compound & symmetry & functional & onset of direct absorption at 1 per μm [eV] & calculated onset above band gap [eV] & onset of direct absorption at 10 per μm [eV] & direct absorption at 589 nm [per μm] & efficiency of an ideal solar cell 0.5 μm thick by direct absorption [%] \\
\hline
rhombohedral CoIn(BO$_{3}$)$_{2}$ & R$\bar{3}$, rhombohedral & r2SCAN+U shifted to the HSE06 gap & 4.37 & 0.03 & 4.59 & 0.00 & 0.0 \\
tetragonal Tl$_{2}$MnF$_{5}$ & P4/mmm, tetragonal & r2SCAN+U shifted to the HSE06 gap & 5.06 & 1.31 & 6.52 & 0.00 & 0.0 \\